Within r2SCAN+SOC, the neutral $\mathrm{Y_{i}}$ defect in Y$_{6}$SbTe$_{3}$S$_{2}$ (C2/m) (simulation box of 36 atoms) is found to have an electronic density of states near the Fermi level (within about 0.4 eV) of 0.434 states/eV per atom.
Within vdW-DF3-opt1, In$_{3}$B$_{5}$N$_{5}$P$_{3}$ (P3m1) is found to have an electronic density of states near the Fermi level (within about 0.4 eV) of 0.318 states/eV per atom.
Within DFT-HSE06, Y$_{3}$SbAsSe (C2) is found to have an electronic density of states near the Fermi level (within about 0.4 eV) of 0.259 states/eV per atom and a highest Γ-point phonon frequency of the simulation cell of 218.8 cm⁻¹.
Within DFT (LDA), BaSrCu$_{3}$O$_{5}$ (Amm2) is found to have an electronic density of states near the Fermi level (within about 0.4 eV) of 0.300 states/eV per atom and a mixing energy relative to Sr$_{2}$Cu$_{3}$O$_{5}$ and Ba$_{2}$Cu$_{3}$O$_{5}$ in the Cmmm structure of 14.99 meV per atom.
Within DFT-HSE06, TiAg$_{4}$ (Immm) is found to have an electronic density of states near the Fermi level (within about 0.4 eV) of 0.440 states/eV per atom.
Within DFT-HSE06, a neutral Mo-on-Nb antisite in Ta2NbMo3 (P4/mmm) (24-atom cell) is found to have an electronic density of states near the Fermi level (within about 0.4 eV) of 0.586 states/eV per atom.
Zr substituting for Hf (site 3 of 4) in Hf4TaNb3N8 (Pm) (1 in 8) was studied in SG4, where its electronic density of states near the Fermi level (within about 0.4 eV) equals 0.277 states/eV per atom.
Within rVV10, Ti4Ta4Se3S (I4mm) is found to have an electronic density of states near the Fermi level (within about 0.4 eV) of 0.627 states/eV per atom, a Voigt–Reuss–Hill shear modulus of 44.33 GPa, an E$_{Hill}$ of 109.2 GPa, a highest Γ-point phonon frequency of the simulation cell of 311.8 cm⁻¹, a mixing energy relative to TiTaSe and TiTaS in the P4/nmm structure of 2.223 meV per atom and a ν (Hill average) of 0.231.
The $\mathrm{Bi_{Si}}$ defect (site 8 of 8) in Si$_{4}$CGe$_{3}$ (Pmm2) (Bi doping level: 12.5%) was studied in DFT-PBEsol, where its electronic density of states near the Fermi level (within about 0.4 eV) equals 0.231 states/eV per atom.
Within DFT-r2SCAN, WRu$_{2}$ (C2/c) is found to have an electronic density of states near the Fermi level (within about 0.4 eV) of 0.758 states/eV per atom.
Y$_{10}$In$_{3}$Te$_{3}$ (P$\bar{6}$2m) was studied in DFT (LDA), where its electronic density of states near the Fermi level (within about 0.4 eV) equals 0.837 states/eV per atom.
The $\mathrm{Br_{Te}}$ defect in Cr$_{5}$Te$_{4}$Se$_{4}$ (C2/m) (substitution level 1/8) was studied in mBEEF, where its electronic density of states near the Fermi level (within about 0.4 eV) equals 0.233 states/eV per atom, its spin polarization near the Fermi level equals 65.52 %, its net spin magnetization integrated over the cell equals 29.25 Bohr magnetons and its maximum spin magnetic moment on a single atom equals 3.300 Bohr magnetons.